Computed values

compound  space group  functional  result
BaRu3Ge6  Cmcm, orthorhombic  r²SCAN  plasma frequency 2.57 eV; rms electron group velocity at EF 3.75 ×10⁵ m/s; ρλ 33.8 ×10⁻¹⁶ Ω m²; min. plasma freq. 0.62 eV; maximum plasma frequency 3.63 eV; resistivity–mean free path product along the best axis 16.6 ×10⁻¹⁶ Ω m²
Ag4OF  P2/m  r²SCAN  plasma frequency 3.55 eV; rms electron group velocity at EF 5.75 ×10⁵ m/s; ρλ 26.1 ×10⁻¹⁶ Ω m²; min. plasma freq. 2.82 eV; maximum plasma frequency 4.26 eV; resistivity–mean free path product along the best axis 16.9 ×10⁻¹⁶ Ω m²
Y5Pt2Au  I4/mcm, tetragonal  r²SCAN  plasma frequency 2.24 eV; rms electron group velocity at EF 2.39 ×10⁵ m/s; ρλ 25.6 ×10⁻¹⁶ Ω m²; min. plasma freq. 2.15 eV; maximum plasma frequency 2.40 eV; resistivity–mean free path product along the best axis 22.8 ×10⁻¹⁶ Ω m²
Ba2ZnIn3  Cm, monoclinic  r²SCAN  plasma frequency 2.92 eV; rms electron group velocity at EF 4.84 ×10⁵ m/s; ρλ 29.7 ×10⁻¹⁶ Ω m²; min. plasma freq. 2.67 eV; maximum plasma frequency 3.29 eV; resistivity–mean free path product along the best axis 23.4 ×10⁻¹⁶ Ω m²
HfZrCSe  P-6m2, hexagonal  r²SCAN  plasma frequency 3.00 eV; rms electron group velocity at EF 5.85 ×10⁵ m/s; ρλ 35.1 ×10⁻¹⁶ Ω m²; min. plasma freq. 2.36 eV; maximum plasma frequency 3.27 eV; resistivity–mean free path product along the best axis 29.1 ×10⁻¹⁶ Ω m²
PdPtTe3  R-3m, rhombohedral  r²SCAN+rVV10  plasma frequency 3.93 eV; rms electron group velocity at EF 6.70 ×10⁵ m/s; ρλ 22.6 ×10⁻¹⁶ Ω m²; min. plasma freq. 2.66 eV; maximum plasma frequency 4.43 eV; resistivity–mean free path product along the best axis 18.0 ×10⁻¹⁶ Ω m²
Zr3Co  Cmcm, orthorhombic  r²SCAN  plasma frequency 1.99 eV; rms electron group velocity at EF 1.77 ×10⁵ m/s; ρλ 24.3 ×10⁻¹⁶ Ω m²; min. plasma freq. 1.50 eV; maximum plasma frequency 2.55 eV; resistivity–mean free path product along the best axis 16.0 ×10⁻¹⁶ Ω m²
HfCuGeAs  P4/nmm, tetragonal  r²SCAN  plasma frequency 3.38 eV; rms electron group velocity at EF 7.71 ×10⁵ m/s; ρλ 35.1 ×10⁻¹⁶ Ω m²; min. plasma freq. 1.68 eV; maximum plasma frequency 3.97 eV; resistivity–mean free path product along the best axis 26.6 ×10⁻¹⁶ Ω m²
BaRhSb  P213  r²SCAN+rVV10  plasma frequency 2.25 eV; rms electron group velocity at EF 4.81 ×10⁵ m/s; ρλ 47.0 ×10⁻¹⁶ Ω m²
RuRhAl2  P4/mmm, tetragonal  r²SCAN  plasma frequency 5.91 eV; rms electron group velocity at EF 7.09 ×10⁵ m/s; ρλ 10.7 ×10⁻¹⁶ Ω m²; min. plasma freq. 5.75 eV; maximum plasma frequency 5.98 eV; resistivity–mean free path product along the best axis 10.1 ×10⁻¹⁶ Ω m²
La2AgAuGe2  P3m1  r²SCAN  plasma frequency 0.97 eV; rms electron group velocity at EF 2.70 ×10⁵ m/s; ρλ 188 ×10⁻¹⁶ Ω m²; min. plasma freq. 0.56 eV; maximum plasma frequency 1.12 eV; resistivity–mean free path product along the best axis 144 ×10⁻¹⁶ Ω m²
MgPd2Te  P4/mmm, tetragonal  r²SCAN  plasma frequency 6.05 eV; rms electron group velocity at EF 9.06 ×10⁵ m/s; ρλ 12.5 ×10⁻¹⁶ Ω m²; min. plasma freq. 5.59 eV; maximum plasma frequency 6.88 eV; resistivity–mean free path product along the best axis 9.93 ×10⁻¹⁶ Ω m²
BaAu2Ga3  C2/m, monoclinic  r²SCAN  plasma frequency 4.06 eV; rms electron group velocity at EF 5.86 ×10⁵ m/s; ρλ 18.9 ×10⁻¹⁶ Ω m²; min. plasma freq. 2.53 eV; maximum plasma frequency 4.95 eV; resistivity–mean free path product along the best axis 12.9 ×10⁻¹⁶ Ω m²
NiPt  P2/m, monoclinic  r²SCAN  plasma frequency 5.19 eV; rms electron group velocity at EF 4.61 ×10⁵ m/s; ρλ 10.2 ×10⁻¹⁶ Ω m²; min. plasma freq. 4.31 eV; maximum plasma frequency 6.44 eV; resistivity–mean free path product along the best axis 6.54 ×10⁻¹⁶ Ω m²
K2AgCl3F  Immm, orthorhombic  r²SCAN+rVV10  plasma frequency 1.92 eV; rms electron group velocity at EF 3.33 ×10⁵ m/s; ρλ 51.5 ×10⁻¹⁶ Ω m²; min. plasma freq. 0.38 eV; maximum plasma frequency 2.68 eV; resistivity–mean free path product along the best axis 31.0 ×10⁻¹⁶ Ω m²
KNaIrBr6  P312, trigonal  r²SCAN+rVV10  plasma frequency 0.80 eV; rms electron group velocity at EF 1.26 ×10⁵ m/s; ρλ 101 ×10⁻¹⁶ Ω m²; min. plasma freq. 0.65 eV; maximum plasma frequency 1.03 eV; resistivity–mean free path product along the best axis 64.0 ×10⁻¹⁶ Ω m²